DFT results

Calculations on layered perovskite BaLa<sub>4</sub>Ti<sub>4</sub>O<sub>15</sub> with r2SCAN shifted to the HSE06 gap yield a n<sub>∞</sub> of 2.25, an electronic dielectric constant of 5.07, a RI at 589 nm of 2.32, a zero-frequency electronic birefringence Δn(0) of 0.087, a birefringence (λ = 589 nm) of 0.093 and a reciprocal dispersive power of 25.

With r2SCAN+rVV10 shifted to the HSE06 gap, we obtain for SrIn<sub>2</sub>P<sub>2</sub> [No. 166] a n<sub>∞</sub> of 3.16, an electronic dielectric constant of 9.97, a RI at 589 nm of 3.69, a zero-frequency electronic birefringence Δn(0) of 0.181, a birefringence (λ = 589 nm) of 0.166 and a direct absorption onset at α = 1 μm⁻¹ of 1.22 eV.

With r2SCAN+rVV10 shifted to the HSE06 gap, we obtain for K<sub>3</sub>Sm<sub>2</sub>AcTe<sub>6</sub> [No. 12] a n<sub>∞</sub> of 2.45, an electronic dielectric constant of 6.00, a RI at 589 nm of 2.73, a zero-frequency electronic birefringence Δn(0) of 0.155, a birefringence (λ = 589 nm) of 0.268 and a direct absorption onset at α = 1 μm⁻¹ of 2.74 eV.

Calculations on Ca3Fe3SbSi2O14 [P321] with r2SCAN+U shifted to the HSE06 gap yield a n<sub>∞</sub> of 1.83, an electronic dielectric constant of 3.36, a RI at 589 nm of 1.87, a zero-frequency electronic birefringence Δn(0) of 0.039, a birefringence (λ = 589 nm) of 0.043 and a reciprocal dispersive power of 29.

Experimentally, LiLaMo2O8 (I41/a) has a refractive index of 2.05 (single crystal, approximate, 2% Nd-doped laser crystal, listed for 1.06 um emission). With r2SCAN shifted to the HSE06 gap, we obtain for LiLaMo<sub>2</sub>O<sub>8</sub> [No. 82] a n<sub>∞</sub> of 2.08, an electronic dielectric constant of 4.32, a RI at 589 nm of 2.13, a zero-frequency electronic birefringence Δn(0) of 0.053, a birefringence (λ = 589 nm) of 0.057 and a reciprocal dispersive power of 28.

With r2SCAN shifted to the HSE06 gap, we obtain for FrIrF<sub>6</sub> [No. 12] a n<sub>∞</sub> of 1.62, an electronic dielectric constant of 2.64, a RI at 589 nm of 1.40, a zero-frequency electronic birefringence Δn(0) of 0.018, a birefringence (λ = 589 nm) of 0.378 and a direct absorption onset at α = 1 μm⁻¹ of 1.99 eV.

With r2SCAN+rVV10 shifted to the HSE06 gap, we obtain for Rb<sub>2</sub>Bi<sub>2</sub>S<sub>3</sub>F<sub>2</sub> [No. 12] a n<sub>∞</sub> of 2.64, an electronic dielectric constant of 6.98, a RI at 589 nm of 3.09, a zero-frequency electronic birefringence Δn(0) of 0.750, a birefringence (λ = 589 nm) of 1.193 and a direct absorption onset at α = 1 μm⁻¹ of 2.16 eV.

Calculations on Zn2Te3O7(TeO3) [Pnma] with r2SCAN shifted to the HSE06 gap yield a n<sub>∞</sub> of 2.09, an electronic dielectric constant of 4.38, a RI at 589 nm of 2.16, a zero-frequency electronic birefringence Δn(0) of 0.120, a birefringence (λ = 589 nm) of 0.142 and a reciprocal dispersive power of 21.